According to HSE06, orthorhombic Li2CaGe (space group Pnma, orthorhombic) has a unit cell volume (16 atoms) of 339.4 Å³.
At the AM05 level, orthorhombic CsNa2As (space group Pmmn, orthorhombic) shows a unit cell volume (8 atoms) of 270.3 Å³.